DFT results

We ran r2SCAN+rVV10 on MgRa₂Cl₆ (No. 14) and found that its density is 4.46 g/cm³, its energy above competing phases is 5 meV/atom and its cohesive energy is 4.17 eV/atom.
We ran HSE06+D3 on Ca₂BrF₂ (No. 129) and found that its density is 3.30 g/cm³.
We ran r²SCAN on CaO₂ (No. 13) and found that its density is 3.21 g/cm³ and its cohesive energy is 4.75 eV/atom. Experimentally, CaO2 (I4/mmm) has a density of 3.23 g/cm³.
We ran r2SCAN+rVV10 on Ag2ZrCl6 (R-3) and found that its density is 3.99 g/cm³, its energy above competing phases is 10 meV/atom and its cohesive energy is 3.74 eV/atom.
When Ni₂P (No. 225) is calculated with GGA-PBE, the density is 6.80 g/cm³, the energy above competing phases is -22 meV/atom, the cohesive energy is 4.84 eV/atom and the states at Fermi level is 0.83 per eV per atom. Experimentally, Ni2P (P-62m) has a density of 7.331 g/cm³ (x-ray).
When RhKF₄ (No. 15) is calculated with r²SCAN, the density is 4.26 g/cm³ and the cohesive energy is 3.90 eV/atom.
We ran r²SCAN on AgLi₇ (No. 65) and found that its density is 1.77 g/cm³, its cohesive energy is 1.79 eV/atom and its states at Fermi level is 0.415 per eV per atom.
We ran r2SCAN+rVV10 on Cd₃LaRbSe₅ (No. 156) and found that its density is 5.21 g/cm³, its energy above competing phases is 18 meV/atom and its cohesive energy is 3.51 eV/atom.
When AgCO₂ (No. 14) is calculated with r2SCAN+rVV10, the density is 5.42 g/cm³, the energy above competing phases is 177 meV/atom and the cohesive energy is 5.01 eV/atom.
We ran r2SCAN+rVV10 on Pt₄LaB (No. 191) and found that its density is 15.57 g/cm³, its energy above competing phases is -6 meV/atom, its cohesive energy is 6.71 eV/atom and its states at Fermi level is 0.28 per eV per atom.
When PbAgNa₂F₈ (No. 75) is calculated with r²SCAN, the density is 5.46 g/cm³, the energy above competing phases is 77 meV/atom and the cohesive energy is 3.43 eV/atom.
When NiTc₃Y₂Si₄ (No. 115) is calculated with r2SCAN+rVV10, the density is 6.53 g/cm³, the energy above competing phases is 29 meV/atom, the cohesive energy is 6.02 eV/atom and the states at Fermi level is 0.61 per eV per atom.
When ZnZr (No. 221) is calculated with r2SCAN+rVV10, the density is 7.16 g/cm³, the energy above competing phases is -29 meV/atom, the cohesive energy is 4.16 eV/atom and the states at Fermi level is 0.15 per eV per atom.
When AuMgGd (No. 189) is calculated with r2SCAN+rVV10, the density is 9.20 g/cm³, the energy above competing phases is -49 meV/atom, the cohesive energy is 3.98 eV/atom and the states at Fermi level is 0.70 per eV per atom.
When ScTaN2 (P63/mmc) is calculated with r2SCAN+rVV10, the density is 9.89 g/cm³, the energy above competing phases is -82 meV/atom, the cohesive energy is 7.48 eV/atom and the states at Fermi level is 0.01 per eV per atom.
When K2NiF4-type ZrBa₂S₄ is calculated with r²SCAN, the density is 4.18 g/cm³, the energy above competing phases is -3 meV/atom and the cohesive energy is 5.31 eV/atom.
When Al₂EuSi₂ (No. 164) is calculated with r²SCAN, the density is 4.06 g/cm³, the energy above competing phases is -32 meV/atom, the cohesive energy is 4.14 eV/atom and the states at Fermi level is 0.33 per eV per atom.
When Sc₂LiSbO₆ (No. 146) is calculated with r²SCAN, the density is 4.64 g/cm³, the energy above competing phases is 39 meV/atom and the cohesive energy is 5.74 eV/atom.
When NbBiSe₂Br₅ (No. 22) is calculated with r2SCAN+D4, the density is 3.85 g/cm³ and the energy above competing phases is 61 meV/atom.
When RbMgBr3 (P63/mmc) is calculated with r2SCAN+rVV10, the density is 3.82 g/cm³, the energy above competing phases is -17 meV/atom and the cohesive energy is 3.26 eV/atom.
We ran r²SCAN on AgSbI₂F₆ (No. 10) and found that its density is 4.33 g/cm³, its energy above competing phases is 8 meV/atom, its cohesive energy is 3.09 eV/atom and its states at Fermi level is 0.08 per eV per atom.
We ran r2SCAN+rVV10 on LiSb₅S₈ (No. 2) and found that its density is 4.28 g/cm³, its energy above competing phases is 2 meV/atom and its cohesive energy is 3.32 eV/atom.
We ran r2SCAN+D4 on SbO(OH) (Cmc21) and found that its density is 4.41 g/cm³ and its energy above competing phases is 177 meV/atom.
We ran r²SCAN on Fe2As (P4/nmm) and found that its density is 7.39 g/cm³, its cohesive energy is 4.10 eV/atom and its states at Fermi level is 0.43 per eV per atom.